Simulation summary

At the r²SCAN+rVV10 level, PbS(100) on a Rb<sub>2</sub>Se(111) substrate shows a work per unit area to separate the interface into two free surfaces of 0.332 J m-2, a shortest interatomic distance across the interface of 3.03 Å and an interface dipole of 1.64 eV.